Simulation summary

## Ta2Se (space group P4/nmm)
vdW-DF3-opt2 results
unit cell volume (Z = 2): 112.7 Å³
volume per atom: 18.78 Å³

## Ti2W3 (space group Fmmm, No. 69)
DFT-PBE results
unit-cell volume: 323.5 Å³
number of atoms in the cell: 20

## Mo2S3Se (space group P3m1, No. 156)
GFN1-xTB (tight binding) results
remark: doubtful: it relaxed to a cell whose proportions differ from the given one's by over 8%
unit-cell volume: 221.2 Å³
number of formula units Z: 2

## YSc3Al4Ge4 (space group Cm, No. 8)
PET-MAD-S 1.6 (machine-learned potential) results
volume of the conventional unit cell (Z = 2): 444.5 Å³
volume per atom: 18.52 Å³

## La2Rh2Pd (space group Immm, No. 71)
DFT-r2SCAN results
volume of the conventional unit cell (Z = 2): 215.9 Å³
volume per atom: 21.59 Å³

## In2GaAlN4 (space group Cm, No. 8)
SevenNet-l3i5 (machine-learned potential) results
volume of the unit cell (16 atoms): 215.7 Å³

## FeSb (space group Cmcm, No. 63)
PET-OMat-S (machine-learned potential) results
unit-cell volume: 139.8 Å³
number of formula units Z: 4

## Hg2Zn3S2Te3 (space group Imm2, No. 44)
DFT-HSE06 results
unit cell volume: 549.5 Å³
number of formula units Z: 2